Calculated properties

1. monoclinic Sc2IrSi2 [C2/m]: r2SCAN energy above hull 42 meV/atom, cohesive energy 5.96 eV/atom, states at Fermi level 0.52 per eV per atom, unenhanced Sommerfeld coefficient 6.10 mJ/(mol K²), density 6.59 g/cm³, formation energy with spin-orbit coupling -1.050 eV/atom
2. tetragonal Nb6MoCo [I4/mmm]: r2SCAN energy above hull 44 meV/atom, cohesive energy 6.15 eV/atom, states at Fermi level 0.68 per eV per atom, unenhanced Sommerfeld coefficient 12.80 mJ/(mol K²), density 8.76 g/cm³
3. tetragonal Ca2Ni3As4 [P4mm]: r2SCAN energy above hull 24 meV/atom, cohesive energy 4.03 eV/atom, states at Fermi level 0.52 per eV per atom, unenhanced Sommerfeld coefficient 11.07 mJ/(mol K²), density 5.83 g/cm³
4. tetragonal CoPt9In2 [P4/mmm]: r2SCAN energy above hull 9 meV/atom, cohesive energy 5.38 eV/atom, states at Fermi level 0.75 per eV per atom, unenhanced Sommerfeld coefficient 21.2 mJ/(mol K²), density 18.11 g/cm³, formation energy with spin-orbit coupling -0.296 eV/atom
5. tetragonal AgAuGa4 [P4/mmm]: r2SCAN energy above hull 45 meV/atom, cohesive energy 3.01 eV/atom, states at Fermi level 0.29 per eV per atom, unenhanced Sommerfeld coefficient 4.08 mJ/(mol K²), density 8.47 g/cm³, formation energy with spin-orbit coupling -0.085 eV/atom
6. AgZnAl [Imm2]: r2SCAN energy above hull 46 meV/atom, cohesive energy 2.64 eV/atom, states at Fermi level 0.20 per eV per atom, unenhanced Sommerfeld coefficient 1.41 mJ/(mol K²), density 7.03 g/cm³
7. monoclinic SnSb3Se6 [P21/m]: r2SCAN+rVV10 energy above hull 59 meV/atom, cohesive energy 3.08 eV/atom, states at Fermi level 0.31 per eV per atom, unenhanced Sommerfeld coefficient 7.4 mJ/(mol K²), density 5.78 g/cm³, formation energy with spin-orbit coupling -0.263 eV/atom
8. orthorhombic Ag2AuZn4 [Cmmm]: r2SCAN energy above hull 60 meV/atom, cohesive energy 2.21 eV/atom, states at Fermi level 0.25 per eV per atom, unenhanced Sommerfeld coefficient 4.13 mJ/(mol K²), density 9.63 g/cm³, formation energy with spin-orbit coupling -0.067 eV/atom
9. tetragonal Sr2Pd4In3Sb [P-4m2]: r2SCAN energy above hull 83 meV/atom, cohesive energy 3.68 eV/atom, states at Fermi level 0.37 per eV per atom, unenhanced Sommerfeld coefficient 8.7 mJ/(mol K²), density 7.53 g/cm³, formation energy with spin-orbit coupling -0.708 eV/atom
10. hexagonal Ni2SnTe [P-6m2]: r2SCAN energy above hull 23 meV/atom, cohesive energy 3.93 eV/atom, states at Fermi level 0.43 per eV per atom, unenhanced Sommerfeld coefficient 4.08 mJ/(mol K²), density 8.68 g/cm³, formation energy with spin-orbit coupling -0.210 eV/atom
11. TaNiP2 [Pnma]: r2SCAN energy above hull 8 meV/atom, cohesive energy 5.59 eV/atom, states at Fermi level 0.26 per eV per atom, unenhanced Sommerfeld coefficient 2.48 mJ/(mol K²), density 9.18 g/cm³, formation energy with spin-orbit coupling -0.745 eV/atom
12. tetragonal W2Mn5SiB2 [P4/mbm]: r2SCAN energy above hull 148 meV/atom, cohesive energy 5.09 eV/atom, states at Fermi level 0.50 per eV per atom, unenhanced Sommerfeld coefficient 11.8 mJ/(mol K²), density 10.83 g/cm³, formation energy with spin-orbit coupling -0.176 eV/atom